MACE-MPA-0 (machine-learned potential) predicts that Sb₂Ga₃As₅ (Cm) (remark: doubtful: the cells may differ in a second way, such as a distortion that only some of them made, so their differences needn't come from the stated change) has a conventional cell volume (20 atoms) of 533.6 Å³ and a volume per atom of 26.68 Å³.
r2SCAN predicts that Cs2NaInClF5 (I4mm) has a conventional cell volume of 396.9 Å³, a number of formula units Z of 2 and a volume per atom of 19.84 Å³.
PBEsol predicts that NbTi₂C₃ (P3̄m1) has a conventional cell volume (6 atoms) of 61.72 Å³ and a volume per atom of 10.29 Å³.
PBEsol gives HfZrC₂ (P3m1) a conventional cell volume of 199.5 Å³, a number of formula units Z of 4 and a volume per atom of 12.47 Å³.
r2SCAN gives Ca6SnO8 (Fm-3m) a conventional cell volume (60 atoms) of 863.4 Å³.
r2SCAN gives RhCuGa₂ (Fm3̄m) a conventional cell volume (Z = 4) of 214.9 Å³ and a volume per atom of 13.43 Å³.
r2SCAN gives L12 FePd₃ a conventional cell volume (Z = 1) of 57.52 Å³.
r2SCAN+rVV10 gives InTe (P2/m) a conventional cell volume of 582.7 Å³ and a number of formula units Z of 8.